Mn4SnSb3 (P-6m2), spins up-up-down by mBEEF (remark: doubtful) => energy relative to the parallel start 124.2 meV per Mn atom